Simulation summary

RbCN [R3m, #160]; SevenNet-l3i5 (machine-learned potential); conventional cell volume (hexagonal axes): 203.3 Å³; number of atoms in the cell: 9
FeBSe$_{3}$ [P-1, #2]; r²SCAN+rVV10; conventional cell volume (80 atoms): 1981 Å³
K$_{2}$CrH$_{5}$ [P4/mmm, #123]; r²SCAN (remark: not the ground state); conventional cell volume (Z = 1): 128.1 Å³
tetragonal TlInTe2 [I4/mcm]; r²SCAN; conventional cell volume (16 atoms): 545.4 Å³
Rb$_{4}$Zn$_{7}$Pb$_{6}$Sb$_{10}$ [R3c, #161]; HSE06; conventional cell volume (hexagonal axes, 162 atoms): 5244 Å³
ScInS$_{3}$ [P2$_{1}$/m, #11]; r²SCAN+rVV10; conventional cell volume: 245.2 Å³; number of formula units Z: 2
Na$_{2}$MgI$_{4}$ [I4/mmm, #139]; PET-MAD-S 1.6 (machine-learned potential); conventional cell volume (14 atoms): 535.5 Å³
Mg$_{2}$Al$_{2}$O$_{5}$ [Pna2$_{1}$, #33]; r²SCAN; conventional cell volume (Z = 4): 447.8 Å³
HfZrTi$_{2}$O$_{8}$ [I-4, #82]; PBEsol; conventional cell volume: 252.7 Å³; number of atoms in the cell: 24
Pt$_{6}$InGe [P4/mmm, #123]; HSE06; conventional cell volume (8 atoms): 124.3 Å³
YOBr [R-3m, #166]; r²SCAN+rVV10; conventional cell volume (hexagonal axes, 18 atoms): 373.5 Å³; volume per atom: 20.75 Å³
SrGa$_{2}$P$_{2}$ [R-3m, #166]; r²SCAN; conventional cell volume (hexagonal axes, Z = 3): 335.7 Å³; volume per atom: 22.38 Å³
K$_{4}$Zr$_{3}$Sn$_{2}$S$_{10}$ [P-1, #2]; r²SCAN+rVV10; conventional cell volume (Z = 1): 483.4 Å³
orthorhombic Cs$_{2}$MoO$_{4}$; r²SCAN+rVV10; conventional cell volume (28 atoms): 624.7 Å³
TlNaS [P4/nmm]; PBEsol; conventional cell volume (Z = 2): 146.9 Å³; volume per atom: 24.49 Å³
ZrSn$_{2}$GeSi$_{2}$N$_{8}$ [Pm, #6]; PET-OMat-S (machine-learned potential); conventional cell volume (14 atoms): 197.2 Å³
Nb$_{2}$Ti$_{2}$BiSb [I4mm, #107]; r²SCAN-L; conventional cell volume (12 atoms): 250.5 Å³
Pd2Cu2Ag3 [Cmmm]; r²SCAN; conventional cell volume: 209.9 Å³; number of formula units Z: 2
NbCu [P4/nmm, #129]; PET-MAD-S 1.6 (machine-learned potential); conventional cell volume (Z = 2): 60.79 Å³; volume per atom: 15.20 Å³
CdI2-type ZrTe$_{2}$; r²SCAN+D4; conventional cell volume: 94.59 Å³; number of atoms in the cell: 3; volume per atom: 31.53 Å³
RhZn13 [C2/m]; HSE06; conventional cell volume (28 atoms): 415.5 Å³
CdHgZn$_{2}$Te$_{4}$ [R3m, #160]; PET-OMAD-S (machine-learned potential); conventional cell volume (hexagonal axes): 748.0 Å³; number of atoms in the cell: 24
Pd$_{2}$Cu$_{3}$ [I4/mmm, #139]; r²SCAN; conventional cell volume: 129.3 Å³; number of atoms in the cell: 10; volume per atom: 12.93 Å³
t-Se; PBEsol+D3(BJ) (remark: doubtful: it relaxed to a cell whose proportions differ from the given one's by over 8%); conventional cell volume: 66.66 Å³; number of atoms in the cell: 3; volume per atom: 22.22 Å³
BaCa$_{2}$N$_{2}$ [P-3m1, #164]; r²SCAN+rVV10; conventional cell volume: 98.80 Å³; number of atoms in the cell: 5
Ca$_{3}$AlO$_{4}$F [I4/mcm, #140]; SevenNet-0+D3(BJ) (machine-learned potential); conventional cell volume (Z = 4): 436.3 Å³
Fr$_{2}$(OH)Br [P2$_{1}$/m, #11]; r²SCAN+rVV10; conventional cell volume (10 atoms): 313.6 Å³
SnGe5C2 [Pmm2]; PBEsol; conventional cell volume: 134.2 Å³; number of formula units Z: 1
IrInSn$_{3}$ [P3$_{1}$21, #152]; PBE; conventional cell volume (Z = 3): 357.4 Å³
Sr$_{2}$AgSbO$_{6}$ [I4/m, #87]; LDA; conventional cell volume: 258.8 Å³; number of atoms in the cell: 20
MgSiN$_{2}$ [R3m, #160]; LDA; conventional cell volume (hexagonal axes): 126.6 Å³; number of atoms in the cell: 12
In3AlSb4 [Pmm2]; r²SCAN+D3(BJ); conventional cell volume: 263.7 Å³; number of formula units Z: 1